DFT results

We ran r²SCAN+rVV10 on BaSr2Ge3S9 [P-1] and found that its distance to the next valence band is 0.23 eV.